Calculated properties

| Crystal | Space group | Theory | Result |
|---|---|---|---|
| Mn3CoRh12 | P4/mmm | DFT-r2SCAN | energy above the convex hull 17 meV atom⁻¹; energy of cohesion 5.14 eV/atom; DOS at the Fermi level 1.00 per eV per atom; bare linear specific-heat coefficient γb 37.9 mJ/(mol K²); ρ_calc 11.14 g/cm3 |
| La2Pt3Al5 | Cmc21 | DFT-r2SCAN | energy above the convex hull 76 meV atom⁻¹; energy of cohesion 5.29 eV/atom; DOS at the Fermi level 0.53 per eV per atom; bare linear specific-heat coefficient γb 12.5 mJ/(mol K²); ρ_calc 8.55 g/cm3; ΔEf with SOC -1.002 eV/atom |
| F₉Rb₃Zn₂ | R-3c | DFT-r2SCAN | energy above the convex hull 42 meV atom⁻¹; energy of cohesion 3.36 eV/atom; DOS at the Fermi level 0.70 per eV per atom; bare linear specific-heat coefficient γb 23.2 mJ/(mol K²); ρ_calc 4.21 g/cm3 |
| IrPd₃Pt₁₂ | P4/mmm | DFT-r2SCAN | energy above the convex hull 21 meV atom⁻¹; energy of cohesion 5.48 eV/atom; DOS at the Fermi level 1.81 per eV per atom; bare linear specific-heat coefficient γb 68.3 mJ/(mol K²); ρ_calc 19.58 g/cm3; ΔEf with SOC -0.003 eV/atom |
| Cu₃Ni₂Pd₄ | C2/m | DFT-r2SCAN | energy above the convex hull 79 meV atom⁻¹; energy of cohesion 4.16 eV/atom; DOS at the Fermi level 0.60 per eV per atom; bare linear specific-heat coefficient γb 12.69 mJ/(mol K²); ρ_calc 10.39 g/cm3 |
| Ca₂CoGe₃Pt₄ | P-4m2 | DFT-r2SCAN | energy above the convex hull 44 meV atom⁻¹; energy of cohesion 5.07 eV/atom; DOS at the Fermi level 0.54 per eV per atom; bare linear specific-heat coefficient γb 12.8 mJ/(mol K²); ρ_calc 10.36 g/cm3; ΔEf with SOC -0.728 eV/atom |
| CoMg₃Ni₂ | Fd-3m | DFT-r2SCAN | energy above the convex hull 31 meV atom⁻¹; energy of cohesion 3.27 eV/atom; DOS at the Fermi level 0.63 per eV per atom; bare linear specific-heat coefficient γb 8.94 mJ/(mol K²); ρ_calc 4.61 g/cm3 |
| PS₂SbY₄ | P2/m | DFT-r2SCAN | energy above the convex hull 65 meV atom⁻¹; energy of cohesion 5.47 eV/atom; DOS at the Fermi level 0.35 per eV per atom; bare linear specific-heat coefficient γb 6.56 mJ/(mol K²); ρ_calc 5.00 g/cm3; ΔEf with SOC -1.931 eV/atom |
| Al₂Au₃InPd₃ | P-62m | DFT-r2SCAN | energy above the convex hull 81 meV atom⁻¹; energy of cohesion 4.05 eV/atom; DOS at the Fermi level 0.21 per eV per atom; bare linear specific-heat coefficient γb 4.50 mJ/(mol K²); ρ_calc 12.16 g/cm3; ΔEf with SOC -0.484 eV/atom |
| CoIr | R-3m | DFT-r2SCAN | energy above the convex hull 46 meV atom⁻¹; energy of cohesion 5.88 eV/atom; DOS at the Fermi level 1.07 per eV per atom; bare linear specific-heat coefficient γb 5.04 mJ/(mol K²); ρ_calc 16.29 g/cm3; ΔEf with SOC 0.037 eV/atom |
| Co₅P₂Y | Immm | DFT-r2SCAN | energy above the convex hull 134 meV atom⁻¹; energy of cohesion 4.85 eV/atom; DOS at the Fermi level 0.53 per eV per atom; bare linear specific-heat coefficient γb 10.08 mJ/(mol K²); ρ_calc 7.40 g/cm3 |
| RhPdPt4 | Fddd | DFT-r2SCAN | energy above the convex hull 14 meV atom⁻¹; energy of cohesion 5.40 eV/atom; DOS at the Fermi level 1.43 per eV per atom; bare linear specific-heat coefficient γb 20.16 mJ/(mol K²); ρ_calc 18.25 g/cm3; ΔEf with SOC -0.020 eV/atom |
| In₂Te₆Zr₃ | C2/m | r2SCAN+rVV10 | energy above the convex hull 54 meV atom⁻¹; energy of cohesion 4.29 eV/atom; DOS at the Fermi level 0.45 per eV per atom; bare linear specific-heat coefficient γb 11.7 mJ/(mol K²); ρ_calc 6.23 g/cm3; ΔEf with SOC -0.804 eV/atom |
| HfZn₅Zr₆ | Immm | DFT-r2SCAN | energy above the convex hull 76 meV atom⁻¹; energy of cohesion 4.18 eV/atom; DOS at the Fermi level 0.72 per eV per atom; bare linear specific-heat coefficient γb 20.4 mJ/(mol K²); ρ_calc 7.62 g/cm3; ΔEf with SOC -0.197 eV/atom |
| NaCa3PtO6 | R-3c | DFT-r2SCAN | energy above the convex hull 0.0 meV atom⁻¹; energy of cohesion 4.98 eV/atom; DOS at the Fermi level 0.29 per eV per atom; bare linear specific-heat coefficient γb 7.6 mJ/(mol K²); ρ_calc 5.27 g/cm3; ΔEf with SOC -2.268 eV/atom |
| Ba2Mg4Ge3Si | P-4m2 | DFT-r2SCAN | energy above the convex hull 47 meV atom⁻¹; energy of cohesion 3.19 eV/atom; DOS at the Fermi level 0.24 per eV per atom; bare linear specific-heat coefficient γb 5.8 mJ/(mol K²); ρ_calc 4.17 g/cm3 |
| Co₂FeRhSe₆ | R3 | DFT-r2SCAN | energy above the convex hull 105 meV atom⁻¹; energy of cohesion 3.78 eV/atom; DOS at the Fermi level 0.25 per eV per atom; bare linear specific-heat coefficient γb 5.9 mJ/(mol K²); ρ_calc 7.17 g/cm3 |
| FeGaPt₂ | P4/mmm | DFT-r2SCAN | energy above the convex hull 69 meV atom⁻¹; energy of cohesion 5.17 eV/atom; DOS at the Fermi level 0.49 per eV per atom; bare linear specific-heat coefficient γb 4.60 mJ/(mol K²); ρ_calc 14.98 g/cm3; ΔEf with SOC -0.432 eV/atom |
| Br₇CrTl₄ | C2/m | r2SCAN+U+rVV10 | energy above the convex hull 58 meV atom⁻¹; DOS at the Fermi level 0.16 per eV per atom; bare linear specific-heat coefficient γb 4.6 mJ/(mol K²); ρ_calc 6.27 g/cm3; ΔEf with SOC -0.861 eV/atom |
| Al₂InY₂ | P4/mbm | DFT-r2SCAN | energy above the convex hull 40 meV atom⁻¹; energy of cohesion 4.12 eV/atom; DOS at the Fermi level 0.55 per eV per atom; bare linear specific-heat coefficient γb 6.45 mJ/(mol K²); ρ_calc 4.85 g/cm3 |
| Ag₃Br₈Os | C222 | r2SCAN+rVV10 | energy above the convex hull 22 meV atom⁻¹; energy of cohesion 2.80 eV/atom; DOS at the Fermi level 0.35 per eV per atom; bare linear specific-heat coefficient γb 9.8 mJ/(mol K²); ρ_calc 5.76 g/cm3; ΔEf with SOC -0.306 eV/atom |
| Co₂IrRuTa₂Zn₂ | P-4m2 | DFT-r2SCAN | energy above the convex hull 36 meV atom⁻¹; energy of cohesion 5.58 eV/atom; DOS at the Fermi level 0.28 per eV per atom; bare linear specific-heat coefficient γb 5.20 mJ/(mol K²); ρ_calc 13.5 g/cm3; ΔEf with SOC -0.371 eV/atom |
| HfIr₆Nb | P4/mmm | DFT-r2SCAN | energy above the convex hull 0.0 meV atom⁻¹; energy of cohesion 7.72 eV/atom; DOS at the Fermi level 0.45 per eV per atom; bare linear specific-heat coefficient γb 8.48 mJ/(mol K²); ρ_calc 19.64 g/cm3; ΔEf with SOC -0.772 eV/atom |
| Rh₄SnVZn₂ | P4/mmm | DFT-r2SCAN | energy above the convex hull 28 meV atom⁻¹; energy of cohesion 4.58 eV/atom; DOS at the Fermi level 0.27 per eV per atom; bare linear specific-heat coefficient γb 5.04 mJ/(mol K²); ρ_calc 10.39 g/cm3; ΔEf with SOC -0.493 eV/atom |